{"compound": "CuB4O7", "space_group": "Cmcm", "method": "r2SCAN and HSE06", "maximum polar-mode LO frequency ωLO [1/cm]": 1326}
{"compound": "1T-TaS2", "method": "BEEF-vdW", "B0 [GPa]": 32}
{"compound": "interface of In0.875Al0.125As0.8125Sb0.1875 with InxGa1−xAs (x = 0.8125), coherently strained to (001)-oriented GaSb", "method": "HSE06 with spin–orbit coupling", "Ec(second layer) - Ec(first layer) [eV]": -0.171, "Ev(first layer) - Ev(second layer) [eV]": 0.031, "calculated band gap Eg of the first layer [eV]": 0.362, "calculated band gap Eg of the second layer [eV]": 0.221}
{"compound": "Ti6ZnSi", "space_group": "P-6m2, hexagonal", "method": "PBEsol", "volume per atom [Å³ per atom]": 15.3}
{"compound": "Sr6Ag3Fe5O10Se4", "space_group": "C222, orthorhombic", "method": "r2SCAN", "ωp [eV]": 0.32, "Fermi velocity vF (rms) [×10⁵ m/s]": 0.52, "ρ·λ [×10⁻¹⁶ Ω m²]": 323, "ħω_p,min [eV]": 0.15, "largest principal value of ωp [eV]": 0.39, "ρ0λ along the best axis [×10⁻¹⁶ Ω m²]": 231}
{"compound": "Tl2CaCdF6", "space_group": "P4/mmm, tetragonal", "method": "r2SCAN shifted to the HSE06 gap", "lowest photon energy with direct absorption coefficient α_dir ≥ 1 μm⁻¹ [eV]": 5.50, "calculated onset–gap separation (E_onset − E_gap) [eV]": 0.03, "lowest photon energy with direct absorption coefficient α_dir ≥ 10 μm⁻¹ [eV]": 5.74, "coefficient of direct absorption for 589 nm light [per μm]": 0.00, "ideal solar cell efficiency for a 0.5 μm thick absorber with direct absorption only [%]": 0.0}
{"compound": "AlOF", "space_group": "Pnma, orthorhombic", "method": "r2SCAN", "shortest Al–O distance [Å]": 1.74, "shortest Al–F distance [Å]": 1.79}
{"compound": "Na2Te2O5", "space_group": "C2/c, monoclinic", "system": "Sb_Te, site 8f at 0.19 0.41 0.45, in the growth that favours it most", "method": "r2SCAN with HSE06 band edges", "defect formation energy at mid-gap [eV]": 1.11}
{"compound": "Mg3TiPd4", "space_group": "P4/mmm, tetragonal", "method": "HSEsol", "calculated bandgap energy [eV]": 0.00}
{"compound": "amorphous La64Si18Zr18 oxide", "method": "r2SCAN+rVV10", "remark": "a learned potential made the glass", "density [g/cm^3]": 5.563, "modulus of elasticity [GPa]": 82.365, "average cation coordination number": 6.253, "average bond length d_avg [Å]": 2.326, "formation energy [eV/atom]": -3.619}
{"compound": "RbBiCuBr6", "space_group": "P1, triclinic", "method": "r2SCAN+U+rVV10", "hull distance [meV/atom]": 56, "density [g/cm^3]": 4.46, "E_form (SOC) [eV/atom]": -0.884}
{"compound": "YBiCl6", "space_group": "R3, rhombohedral", "method": "r2SCAN", "calculated minimum direct band gap [eV]": 4.72}